First-principles data

Crystal & Symmetry & Method & Remark & Magnetic moment per formula unit [μB] \\
\hline
orthorhombic TiHf$_2$N & Immm & r2SCAN meta-GGA & - & 0.00 \\
Sr2NiTaO6 & R-3 & r2SCAN meta-GGA & - & 0.00 \\
tetragonal Fe$_2$YMg$_2$ & I4/mmm & DFT-LDA & another spin order may be lower & 3.05 \\
Mn3CdTe4 & P-43m & DFT (PBEsol) & not the ground state & 14.93 \\
cubic SrBa$_3$O$_4$ & Pm$\bar{3}$m & r²SCANh & - & 0.00 \\
Y3FeO6 & Cmc21 & PBE+U & - & 5.0 \\
triclinic Ti$_8$Ga$_7$BiF$_{48}$ & P$\bar{1}$ & r²SCAN+U & the magnetic order is undecided & 8.00 \\
tetragonal SnSe$_7$ & I4/mmm & r²SCAN+rVV10 & - & 0.00 \\